compound	space group	functional	net moment [μB/atom]
orthorhombic BaCd₂O₃	Immm	hybrid DFT (HSE06)	0.00